CaGaSiH (space group #156), (0001) in-plane biaxial strain of +3%, no out-of-plane cell relaxation by MACE-MPA-0 (machine-learned potential) → total energy per atom referenced to zero strain 15.10 meV atom⁻¹, mean in-plane stress σ_∥ (positive = tensile) 4.396 GPa